| formula | space group | theory | RI (long-wavelength limit) | ion-clamped dielectric constant | n(589 nm) | long-wavelength Δn | birefringence at 589 nm | Abbe number Vd |
|---|---|---|---|---|---|---|---|---|
| BaCaFe₄O₈ | P3̄1m, trigonal | r2SCAN+U shifted to the HSE06 gap | 1.99 | 3.94 | 2.05 | 0.028 | 0.036 | 22 |